When smithsonite (ZnCO₃) in No. 167 is calculated with optB86b-vdW, the lattice constant a is 4.682 Å and the lattice constant c is 14.958 Å. Experiment gives ZnCO3 (R-3c) a = 4.653, c = 15.025 Å (calcite type (smithsonite), 299 K, X-ray diffraction).